1. La3Cr4AmO12 (Pm): r2SCAN+U shifted to the HSE06 gap index of refraction at 14° to the b-axis for a wavelength of 589 nm 2.16, 589 nm refractive index for polarization 29° off the c-axis 2.17, index of refraction at 589 nm along a principal axis tilted 27° from a 2.18
2. Ag(111) on top of CoSi(110) (FeSi structure): r2SCAN+rVV10 W_sep 2.07 J/m², work of adhesion (limited to the metal's work of cohesion) 2.07 J/m², contact angle θ 48 degrees, separation between the metal and substrate slabs 1.76 Å
3. Cs2AgAlCl6 (Fm-3m), (311) surface: DFT-r2SCAN surface energy 0.21 J/m²
4. Mg4SSe3 (Pm-3m), 6 GPa: DD-PBE0 calculated minimum direct band gap 3.042 eV
5. Sr2Pd5Ag5 (Pmmm): DFT-r2SCAN resistivity × MFP, worst axis 25.2 ×10⁻¹⁶ Ω m²
6. Sc2ZrGa3 (Cmmm): DFT-r2SCAN volume 18.7 Å³ per atom
7. monoclinic dicopper tin trisulfide, uniaxial ε_[001] = +1%, ε⊥ = 0: DFT-PBEsol lowest q = 0 optical phonon frequency ν_opt (minus sign if imaginary) 57.16 cm⁻¹
8. SrAu2S4 (I41/a), at 600 K: DFT-r2SCAN lattice thermal conductivity along the a axis within a single 100 nm grain 2.2 W/mK, lattice thermal conductivity along the b axis within a single 100 nm grain 2.2 W/mK, lattice thermal conductivity κL of an individual 100 nm crystallite along the c axis 2.8 W/mK
9. Sm5Rh4 (Pnma): DFT-r2SCAN per-atom electron population of the occupied Sm(5d) states 2.0, mean energy of the filled samarium 5d states measured from the Fermi level -2.27 eV, per-atom electron population of the occupied Rh(4d) states 8.4, mean energy of the filled rhodium 4d states measured from the Fermi level -2.33 eV
10. PtPdSe2S2 (C2/m): rev-vdW-DF2 volume 21.2 Å³ per atom
11. Sr2HgAs2 (Cmc2_1): r2SCAN+rVV10 density of states effective mass for electrons 0.11 m0, conduction-band effective DOS at 300 K 8.9e+17 cm^-3, energy separation to the next conduction band 0.73 eV, mh 0.34 m0, valence band DOS mass 0.45 m0, valence band effective density of states Nv at 300 K 7.7e+18 cm^-3
12. Heusler GdCu2In: DFT-PBEsol density of states N(E) averaged over approximately EF ± 0.2 eV 0.372 states/eV per atom, mean magnitude of the group velocity on the Fermi surface 6.213 10⁵ m/s, spin polarization near the Fermi level -19.56 %, largest atomic spin magnetic moment 6.824 Bohr magnetons